Computed values

SrPb3Ti4O12 [Amm2]; DFT-LDA; theoretical band gap E_g: 1.70 eV
Ca2Ti4O7 [I4/mmm]; DFT (r2SCAN); theoretical band gap E_g: 0.00 eV
Ag(001) on Ta-ended TaN(10−12) (tungsten carbide structure); r2SCAN+rVV10; ideal work of separation (W_sep): 2.66 J m-2; interfacial work of adhesion (bounded above by 2γ of the metal): 2.59 J m-2; Young's contact angle: 0 deg; interfacial separation: 1.86 Å
InVMo2O8 [P-3m1]; r2SCAN+U; average Bader volume per In atom: 26.5 Å3; average Bader volume per V atom: 7.8 Å3; average Bader volume per Mo atom: 11.4 Å3; average Bader volume per O atom: 17.4 Å3
Ca3HfZr2As6 [C2/m]; DFT (r2SCAN); imaginary part of the dielectric constant due to interband transitions at 3 eV: 6.4; imaginary part of the dielectric constant due to interband transitions at 5 eV: 11
AuRhS2 [R-3m], electron carriers; HSE06+SOC; Seebeck coefficient at 900 K and a carrier concentration of 1e+18 cm⁻³: -682 μV/K; Seebeck coefficient at 900 K and a carrier concentration of 1e+19 cm⁻³: -485 μV/K; Seebeck coefficient at 900 K and a carrier concentration of 1e+20 cm⁻³: -290 μV/K; Seebeck coefficient at 900 K and a carrier concentration of 1e+21 cm⁻³: -127 μV/K
ZrPd2Ga [Fm-3m]; DFT-LDA; lowest optical phonon frequency at Γ (imaginary shown as negative): 77.01 cm-1
C17H13NO4 [P21]; r2SCAN+rVV10; EFG V_zz (N): 2.59 ×10²¹ V/m²; quadrupole asymmetry parameter for nitrogen: 0.56; magnitude of the N quadrupole coupling constant: 1.28 MHz; highest ν_NQR(N): 1.14 MHz
HfTi2N2 [Immm]; MS-B86bl; theoretical band gap E_g: 0.00 eV
TaNb3C4 [Cmmm]; DFT (r2SCAN); average Bader volume per Ta atom: 10.7 Å3; average Bader volume per Nb atom: 10.8 Å3; average Bader volume per C atom: 11.6 Å3
NbTa2W3 [Cmm2]; hybrid DFT (HSE06); volume per atom: 16.8 Å^3/atom
CdZn7Se8 [F-43m], Se-on-Cd antisite defect; DD-RSH-CAM; ε(2+/+) − E_v: 0.54 eV; E_c − ε(2+/+): 2.29 eV; ε(+/0) − E_v: 1.04 eV; donor ionization energy (+/0): 1.78 eV; acceptor ionization energy (0/−): 2.31 eV; E_c − ε(0/−): 0.52 eV
Y3ZnS [Pnma]; r2SCAN+rVV10; theoretical band gap E_g: 0.00 eV
CaLaTe2 [P4/mmm]; r2SCAN+rVV10; EFG V_zz (Ca): 0.14 ×10²¹ V/m²; quadrupole asymmetry parameter for calcium: 0.00; magnitude of the Ca quadrupole coupling constant: 0.134 MHz; highest ν_NQR(Ca): 0.029 MHz; EFG V_zz (La): 1.31 ×10²¹ V/m²; quadrupole asymmetry parameter for lanthanum: 0.00
MnRh6Al5 [Cmmm], (010) surface, 6.3 Å film; DFT (r2SCAN); average nearest-neighbour interatomic distance: 2.553 Å; film thickness (nucleus to nucleus): 4.310 Å; min. internuclear distance: 2.528 Å
calcium phosphide [Ia-3], 300 K; r2SCAN+rVV10; lattice contribution to the thermal conductivity: 4.5 W/m-K; lattice thermal conductivity without isotope scattering: 4.8 W/m-K; lattice thermal conductivity including grain-boundary scattering (100 nm grains): 2.9 W/m-K; lattice thermal diffusivity α_L: 3.5 mm²/s; constant-volume volumetric heat capacity ρc_v: 1.28 MJ/(m³ K); anharmonic phonon linewidth as a percentage of phonon frequency (weighted by heat capacity): 0.96
Y3C [Immm], (011) surface plane; r2SCAN+D4; E_surf: 1.06 J m-2
CsW2O2F9 [P2/c]; DFT (r2SCAN); fluorine 2p occupation number per atom: 5.5; VBM-referenced center of mass of the occupied F 2p partial DOS: -2.09 eV
Pd5CuIn2 [Pbam]; DFT-LDA; DOS near E_F (about ±0.4 eV): 0.406 states/eV per atom
LiFeF4 [Cmmm]; DFT-LDA; net magnetization: 0.00 μ_B/atom
BaB2Se4 [Cc]; hybrid DFT (HSE06); ε_inf: 5.26; index of refraction (n): 2.29; linear birefringence: 0.157; electronic zero-frequency reflectivity R(0): 0.154; optical polarizability: 23.6 Å³ per formula unit
Zr2TiNi2Pd2As4 [Pm], hole carriers; HSE06+SOC; Seebeck coefficient at 900 K and a carrier concentration of 1e+18 cm⁻³: -2 μV/K; Seebeck coefficient at 900 K and a carrier concentration of 1e+19 cm⁻³: -1 μV/K; Seebeck coefficient at 900 K and a carrier concentration of 1e+20 cm⁻³: 6 μV/K; Seebeck coefficient at 900 K and a carrier concentration of 1e+21 cm⁻³: 40 μV/K
Pb2O3(100) covered by Pt(110); r2SCAN+rVV10 with HSE06 band edges (remark: this method failed a lab check: a barrier's change between two metals on one substrate); Φ_Bn: 0.374 eV; Φ_Bp: 1.61 eV
BiNb3O9 [P2_1/m]; hybrid DFT (HSE06); theoretical smallest valence-to-conduction band separation at the same k-point: 3.44 eV; theoretical energy gap including spin-orbit interaction: 3.37 eV; theoretical E_g^dir (with SOC): 3.37 eV